Calculated properties

formula, space group, method, result
AlZnTi6, "P-6m2, No. 187", r²SCAN, volume of the unit cell (8 atoms) 131.7 Å³
AmO2, P42/mnm, PBEsol, conventional cell volume (6 atoms) 87.69 Å³
V3HfO8, "Immm, No. 71", PBEsol, volume of the conventional unit cell 247.5 Å³; number of atoms in the cell 24
Bi6LaSr7Br2, "P4/mmm, No. 123", r2SCAN+rVV10, volume of the unit cell (Z = 1) 596.5 Å³